PdAl2Cl8 (P21/c) was studied in r2SCAN+rVV10, where its conventional cell volume equals 586.7 Å³, its number of formula units Z equals 2 and its volume per atom equals 26.67 Å³.
ReFeRhGe (rhenium iron rhodium germanide) (F-43m, cubic) was studied in HISS (remark: doubtful), where its conventional cell volume (Z = 4) equals 217.0 Å³ and its volume per atom equals 13.56 Å³.
ZnI2 (P1) was studied in r2SCAN+rVV10, where its conventional cell volume (Z = 4) equals 432.2 Å³.
Ga4PAs2Sb (Pm) was studied in GFN1-xTB (tight binding), where its conventional cell volume equals 198.4 Å³ and its number of formula units Z equals 1.